formula, method, remark, result
amorphous Si0.6Mg0.4O0.62N0.65, r2SCAN+rVV10, a learned potential made the glass; this method failed its lab check; its conductivities tend to be low, κAF at 100 K 0.508 W/mK; κAF at 150 K 0.782 W/mK; κAF at 200 K 0.981 W/mK; κAF at 250 K 1.12 W/mK; κAF at 400 K 1.37 W/mK; κAF at 500 K 1.45 W/mK
amorphous Hf0.88Al0.12O0.78N0.78, r2SCAN+rVV10, a learned potential made the glass; this method failed its lab check; its conductivities tend to be low, κAF at 100 K 0.395 W/mK; κAF at 150 K 0.537 W/mK; κAF at 200 K 0.651 W/mK; κAF at 250 K 0.739 W/mK; κAF at 400 K 0.886 W/mK; κAF at 500 K 0.933 W/mK
amorphous Hf0.62Zr0.38O2, r2SCAN+rVV10, a learned potential made the glass; this method failed its lab check; its conductivities tend to be low, κAF at 600 K 1.05 W/mK
amorphous C95H5 at 2.440 g/cm³, r2SCAN+rVV10, a learned potential made the glass; this method failed its lab check; its conductivities tend to be low, κAF at 600 K 2.93 W/mK